Simulation summary

1. FeIr2 [Immm], dilute Cu solute: r2SCAN ΔH_sol(Cu) 0.23 eV, enthalpy of dissolution per Cu atom at saturation 0.23 eV, Cu impurity relaxation volume Ω_rel -1.9 Å^3, excess of the dissolution enthalpy at saturation over its element-referenced value 0.00 eV